Crystal	Symmetry	System	Functional	Remark	Result
Sc₄Au₃In	R3̄m	-	DFT-HSE06	-	lowest zone-center optical phonon frequency (negative if imaginary) 19.72 1/cm
NiRh₂Pt₆	C2/m	-	DFT-r2SCAN	-	Ni 3d electron count per atom (filled states) 8.6; occupied Ni 3d band centre relative to EF -2.64 eV; Rh 4d electron count per atom (filled states) 8.2; occupied Rh 4d band centre relative to EF -2.85 eV; Pt 5d electron count per atom (filled states) 8.9; occupied Pt 5d band centre relative to EF -3.61 eV
ordered Hf₀.₅Zr₀.₅O₂	Pc	Y_Hf–La_Zr center, alloy with ordered site occupancy	DFT-HSE06	-	metastable acceptor ionization energy (1-/0) 1.32 eV; metastable (1-/0) charge transition level below the CBM 4.26 eV; metastable (2-/1-) charge transition level above the VBM 0.83 eV; metastable (2-/1-) charge transition level below the CBM 4.75 eV
Mo₂C/InGaP₂ (001) interface	-	-	r2SCAN with HSE06 band edges	this method failed a lab check: a barrier's change between two contacts on one III–V crystal; this method failed a lab check: a barrier's change between two nitrides or other such compounds on Si or Ge	n-type Schottky barrier 0.89 eV; p-type Schottky barrier 0.84 eV